DFT results

Formula; Space group; Method; Conventional cell volume (12 atoms) [Å³]; Volume per atom [Å³]
MoZr2C3; P63/mmc; r2SCAN; 146.6; 12.22